Compound & Space group & Functional & Result \\
\hline
alpha-hexacelsian (BaAl$_2$Si$_2$O$_8$) & - & MS0 & volume of the unit cell (Z = 1) 190.9 Å³; volume per atom 14.68 Å³ \\
antifluorite K$_2$SnCl$_6$ & - & PET-OMAD-S (machine-learned potential) & volume of the unit cell 984.9 Å³; number of formula units Z 4 \\
TiPdSi & P4/nmm & MS-PBEl & conventional cell volume (Z = 2) 89.87 Å³ \\
Hf$_2$Ni$_2$AlSb & R3m & r²SCAN & conventional cell volume (hexagonal axes, 18 atoms) 321.3 Å³; volume per atom 17.85 Å³ \\
Ti & Cmcm & GGA-PBE & unit cell volume 69.17 Å³; number of atoms in the cell 4 \\
Hf$_3$VFe$_4$ & P4/mmm & WC & cell volume V 113.6 Å³; number of formula units Z 1 \\
TcSi$_{15}$C$_{16}$ & I-43m & r²SCAN & unit cell volume 673.9 Å³; number of atoms in the cell 64 \\
C$_8$H$_{18}$N$_2$Te$_4$ & C2/m & r2SCAN+D3(BJ) & unit cell volume (Z = 2) 873.9 Å³ \\
Tl$_2$Te$_5$ & I4/m & SCAN & unit cell volume (Z = 2) 499.8 Å³; volume per atom 35.70 Å³ \\
Al$_2$AsSb & P-4m2 & r2SCANh & conventional cell volume 103.5 Å³; number of formula units Z 1 \\
(C$_2$F$_4$)$_5$(C$_2$IF$_3$) & P1 & rev-vdW-DF2 & cell volume (Z = 1) 534.6 Å³; volume per atom 14.85 Å³ \\
Nb$_4$C$_3$P & R-3m & PET-OMat-S (machine-learned potential) & volume of the conventional unit cell (hexagonal axes) 304.6 Å³; number of formula units Z 3; volume per atom 12.69 Å³ \\
IrSF & R3m & PET-MAD-S 1.6+D3(BJ) (machine-learned potential) & volume of the conventional unit cell (hexagonal axes, Z = 3) 144.7 Å³ \\
Mg$_2$CuAlSe$_4$ & I-42m & HSE & volume of the unit cell 384.0 Å³; number of atoms in the cell 16 \\
HfOS & P213 & GGA-PBEsol & unit cell volume 180.6 Å³; number of atoms in the cell 12 \\
IrNiIn4 & P4/mmm & HSE & unit cell volume 123.2 Å³; number of atoms in the cell 6; volume per atom 20.53 Å³ \\
Li$_2$AsF$_5$ & P4$_2$ & GGA-PBE & unit cell volume 323.4 Å³; number of formula units Z 2; volume per atom 20.21 Å³ \\
TiTaGe$_2$ & Pmmm & HSE & unit cell volume 64.88 Å³; number of atoms in the cell 4 \\
Sr2GaTcO6 & P4/mmm & r²SCAN & unit cell volume 119.8 Å³; number of formula units Z 1; volume per atom 11.98 Å³ \\
Hg$_2$MgSTe$_2$ & I-4m2 & GGA-PBEsol & conventional cell volume (12 atoms) 371.7 Å³ \\
AgCuPdIn & F-43m & PET-MAD-S 1.6 (machine-learned potential) & volume of the unit cell (16 atoms) 255.6 Å³; volume per atom 15.98 Å³ \\
Si2C3 & Imma & rVV10 & cell volume V (20 atoms) 229.9 Å³; volume per atom 11.50 Å³ \\
GaAlCr$_2$O$_6$ & R3 & HSE & volume of the unit cell (hexagonal axes) 281.1 Å³; number of atoms in the cell 30 \\
BaSrNb$_2$O$_6$ & Fm-3m & GGA-PBEsol & unit cell volume 530.0 Å³; number of formula units Z 4 \\
Hg$_3$SbS$_4$Cl & P6$_3$mc & r²SCAN & unit cell volume 470.9 Å³; number of atoms in the cell 18; volume per atom 26.16 Å³ \\
KCuCrN$_2$ & P-4m2 & PET-OMat-S (machine-learned potential) & cell volume V (Z = 1) 77.19 Å³; volume per atom 15.44 Å³ \\
Zr$_3$Ti$_3$Sn$_2$Pb & P-62m & GGA-PBEsol & cell volume 184.7 Å³; number of formula units Z 1 \\
Ru$_4$Pt & I4/mmm & GGA-PBE & unit-cell volume 141.8 Å³; number of atoms in the cell 10 \\
TlInN$_2$ & P3m1 & GGA-PBEsol & conventional cell volume 130.5 Å³; number of atoms in the cell 8 \\
MgTi2Au3 & P4/mmm & SOGGA & conventional cell volume (6 atoms) 98.97 Å³ \\
Bi$_2$TeS$_2$ & R3m & rev-vdW-DF2 & unit cell volume (hexagonal axes) 431.2 Å³; number of formula units Z 3; volume per atom 28.75 Å³ \\
Ti$_2$RuNi$_2$Si$_5$ & P4/mmm & r²SCAN & volume of the conventional unit cell 127.1 Å³; number of atoms in the cell 10 \\